First-principles data

According to r²SCAN+rVV10, BaTiTe3 [No. 194] has a unit-cell volume (10 atoms) of 318.2 Å³.